Computed values

compound  symmetry  system  method  volume [Å^3/atom]
Mg2MnIBr5  Cm  spins alternating (010) planes  rVV10  28.3
K3Sc2InO6  C2/m  -  r2SCAN  13.9